First-principles data

monoclinic Sr4SiI3Br [C2/m]
functional: r2SCAN
cell volume (Z = 4): 1478 Å³